Calculated properties

CaMg2N2 (calcium magnesium nitride) [P-3m1, no. 164] / HSE06 hybrid DFT / cell volume V (Z = 1) 65.20 Å³
Ag1 Hg1 S1 [Ima2, no. 46] / SCAN+rVV10 / cell volume V (Z = 8) 600.4 Å³
Mn3Co6Ga2Si [P-3m1] / DFT (PBEsol) / cell volume V (Z = 1) 132.2 Å³
Ba1 La3 O3 [P4/nmm, no. 129] / r2SCAN meta-GGA / cell volume V 1655 Å³ / number of formula units Z 10
Dy1 Na1 S2 [R-3m, no. 166] / TM / cell volume V (hexagonal axes) 262.8 Å³ / number of atoms in the cell 12 / volume per atom 21.90 Å³
4H-zinc sulphide / DFT (PBEsol) / cell volume V 154.0 Å³ / number of formula units Z 4
Mg4 Sc1 Sr1 [F-43m, no. 216] / BEEF-vdW / cell volume V (24 atoms) 649.5 Å³ / volume per atom 27.06 Å³
Ga4 Ge1 Sb2 Se1 [I-42m, no. 121] / SevenNet-0 (machine-learned potential) / cell volume V 437.4 Å³ / number of atoms in the cell 16